First-principles data

RuCo2Ni2Si10 (R3m)
functional: DFT (r2SCAN)
unit cell volume (hexagonal axes): 589.9 Å³
number of atoms in the cell: 45

CsMg2Cd2P3 (R-3m)
functional: MACE-MPA-0 (machine-learned potential)
unit-cell volume (hexagonal axes, Z = 3): 621.7 Å³

CsNaS (P4/nmm)
functional: DFT-LDA
volume of the unit cell: 166.5 Å³
number of formula units Z: 2

BaCa2Ga4 (Immm)
functional: DFT (PBEsol)
unit cell volume: 375.5 Å³
number of formula units Z: 2
volume per atom: 26.82 Å³

AlInN2 (Cm)
functional: optB88-vdW
conventional cell volume (16 atoms): 209.2 Å³

Ti3InGe (Pm-3m)
functional: PET-OMAD-S (machine-learned potential)
cell volume V: 101.8 Å³
number of atoms in the cell: 5

ordered Ga0.5In0.5S (R3m)
functional: PET-OMat-S (machine-learned potential)
volume of the unit cell (hexagonal axes, 12 atoms): 266.4 Å³

RbCoRu2O8 (C2/m)
functional: r2SCAN+U
unit cell volume (Z = 2): 389.0 Å³
volume per atom: 16.21 Å³